r2SCAN+rVV10 predicts that RaPuCl<sub>6</sub> [R-3, rhombohedral] has a CBM effective mass of 32.00 m_e.